{"formula": "BaO6Ta2", "sg": "No. 162", "case": "Ta vacancy", "xc": "r2SCAN with HSE06 band edges", "number of singly occupied orbitals in the -3 charge state": 0.00, "number of singly occupied orbitals in the -4 charge state": 1, "number of singly occupied orbitals in the -5 charge state": 0.00}
{"formula": "AgDySe3Sr", "sg": "No. 11", "xc": "r2SCAN+rVV10 shifted to the HSE06 gap", "remark": "4f levels left out", "calculated offset of the absorption onset above the band gap [eV]": 0.62, "photon energy at which the direct absorption coefficient reaches 10 μm⁻¹ [eV]": 3.31, "α_dir(589 nm) [per μm]": 0.40, "photovoltaic efficiency limit of a 0.5 μm film from direct optical transitions [%]": 13.0}
{"formula": "In7As5S3", "sg": "R3m", "xc": "r²SCAN", "enthalpy of formation [eV per atom]": -0.5}
{"formula": "HfSe3TeTi", "sg": "No. 6", "xc": "HISS", "remark": "doubtful", "calculated lowest direct bandgap [eV]": 0.451}
{"formula": "MoZn3", "sg": "No. 221", "case": "neutral Zn vacancy, 32-atom cell, Zn-rich", "xc": "r²SCAN", "remark": "doubtful", "E_form [eV]": 1.8}
{"formula": "Zr4InC2S", "sg": "P-6m2", "xc": "r2SCAN+D3(BJ)-ATM", "enthalpy of formation [eV per atom]": -1.3}
{"formula": "Y2Fe4SiGe3", "sg": "Amm2", "xc": "PET-OMat-S (machine-learned potential)", "G_VRH [GPa]": 58.38, "Hill-averaged Young's modulus [GPa]": 149.8, "max. Γ phonon freq. (computed cell) [cm⁻¹]": 391.6, "mixing energy relative to YFe2Ge2 and YFe2Si2 in the I4/mmm structure [meV atom⁻¹]": 1.550, "Poisson's ratio ν_H in the Hill approximation": 0.283, "polycrystalline longitudinal sound velocity [km s⁻¹]": 5.330}
{"formula": "Ba3MgRu2O9", "sg": "P63/mmc", "xc": "r²SCAN", "percent expansion of the a axis for 1% volume expansion": 0.34, "percent change in lattice parameter c per 1% change in volume": 0.33}
{"formula": "inverse spinel Ga2NiO4", "sg": "No. 74", "xc": "r2SCAN+U", "K/μ": 2.26, "longitudinal speed of sound [km s⁻¹]": 7.39, "transverse acoustic velocity [km s⁻¹]": 3.90, "average sound velocity [km s⁻¹]": 4.36, "θ_D [K]": 600, "amorphous limit of the lattice thermal conductivity [W/(m·K)]": 1.8}
{"formula": "Ag2AuPt3", "sg": "No. 164", "xc": "r²SCAN", "calculated energy band gap [eV]": 0.0}
{"formula": "NaGaH3BP2O10", "sg": "C2/c", "xc": "r2SCAN with spin–orbit coupling", "valence-band spin splitting [meV]": 0.00, "α (VB spin splitting) [eV Å]": 0.00, "spin splitting of the conduction band [meV]": 0.00, "conduction-band spin-splitting constant α [eV Å]": 0.00}
{"formula": "Zn3Ti2O7", "sg": "Cmc21", "xc": "r²SCAN", "K/μ": 2.22, "longitudinal speed of sound [km s⁻¹]": 7.05, "transverse acoustic velocity [km s⁻¹]": 3.74, "average sound velocity [km s⁻¹]": 4.18, "θ_D [K]": 574, "amorphous limit of the lattice thermal conductivity [W/(m·K)]": 1.7}